compound & symmetry & case & functional & remark & result \\
\hline
ordered ZnSe$_{0.5}$S$_{0.5}$ & #8 & - & PET-OMat-S (machine-learned potential) & - & formation enthalpy -0.76 eV atom⁻¹ \\
Ca5Ag4Ga & P4/mmm & - & r2SCAN meta-GGA & - & formation enthalpy -0.32 eV atom⁻¹ \\
Al$_{7}$Sr$_{2}$Zn & #115 & - & r2SCAN meta-GGA & - & electronic density of states at the Fermi level N(E$_{F}$) 0.21 per eV per atom \\
CuPd$_{7}$ & #225 & - & r2SCAN meta-GGA & - & first moment of the normalized palladium partial phonon density of states 145 cm-1; first moment of the normalized copper partial phonon density of states 138 cm-1 \\
GeMnNi$_{6}$ & #123 & - & r2SCAN meta-GGA & - & Mn 3d contribution to N(E$_{F}$) in states per eV per Mn atom 0.24; Ni 3d contribution to N(E$_{F}$) in states per eV per Ni atom 0.55; Ge 4s contribution to N(E$_{F}$) in states per eV per Ge atom 0.047; Ge 4p contribution to N(E$_{F}$) in states per eV per Ge atom 0.26 \\
BiCoLa$_{4}$Sn & #63 & - & r2SCAN meta-GGA & - & dip position in the reflection spectrum 420 nm; R$_{min}$ at the reflectivity dip 41 % \\
AlMgN$_{4}$NbW & #156 & - & r2SCAN meta-GGA & - & D$_{calc}$ 8.24 g/cm³; energy above the convex hull of competing phases 119 meV atom⁻¹; atomisation energy per atom 6.02 eV atom⁻¹ \\
NiPd$_{5}$ & #65 & - & HSE06 hybrid DFT & doubtful: the run may have ended in a false, metastable or unconverged electronic or spin state & lowest ω$_{opt}$(Γ) (< 0 if imaginary) -185.2 cm-1 \\
Au$_{3}$IrY$_{4}$ & #123 & - & r2SCAN meta-GGA & - & unscreened Drude ħω_p 5.44 eV; unscreened plasma energy (minimum over polarisation directions) 5.27 eV; lowest plasmon energy ħω_pl 12.17 eV; quasi-static Q$_{LSPR}$ (−ε$_{1}$/ε$_{2}$) at 633 nm 0.39; total solar absorptance of an opaque surface 38 %; luminous transmittance of a 10 nm thick film 52 % \\
C$_{2}$Nb$_{4}$Ni & #63 & - & r2SCAN meta-GGA & - & plasma frequency ω$_{p}$ 2.81 eV; rms Fermi velocity ⟨v_F²⟩^(1/2) 2.65 ×10⁵ m/s; ρ·λ 18.5 ×10⁻¹⁶ Ω m²; ħω_p,min 2.14 eV; ω$_{p}$,max 3.51 eV; product of bulk resistivity and mean free path (ρ$_{0λ}$) along the optimal axis 12.6 ×10⁻¹⁶ Ω m² \\
C$_{4}$TaTi$_{3}$ & #65 & neutral Ta vacancy (V$_\text{Ta}$), Ta-rich growth conditions & r2SCAN meta-GGA & - & defect formation energy without geometry optimisation 8.34 eV; change in total magnetization 0.0 μ_B \\
Sc6CuAs2 & P-62m & - & r2SCAN meta-GGA & - & imaginary part of the interband dielectric function at 0.5 eV 23; imaginary part of the interband dielectric function at 0.75 eV 17; imaginary part of the interband dielectric function at 1 eV 27; imaginary part of the interband dielectric function at 1.25 eV 22; imaginary part of the interband dielectric function at 1.5 eV 22; imaginary part of the interband dielectric function at 2 eV 13 \\